DFT results

crystal & symmetry & system & functional & result \\
\hline
BaIr2Al9 & P6/mmm, no. 191 & element: Al & PBEsol, harmonic & ratio of the lowest phonon gap's upper edge to its lower (1 if there is no gap) by PBEsol 1.68; zero-point energy by PBEsol 39.8 meV per atom; vibrational entropy at 298 K by PBEsol 355 J/(mol K); mean frequency of Al's vibrations by PBEsol 247 cm⁻¹; mean force constant of Al by PBEsol 117 N/m; root-mean-square displacement of Al along one axis at 0 K by PBEsol 0.0564 Å \\
B2SO6 & Ibam, no. 72 & - & PBEsol, harmonic, at constant volume & harmonic heat capacity at 298 K by PBEsol 122.4 J/(mol K) \\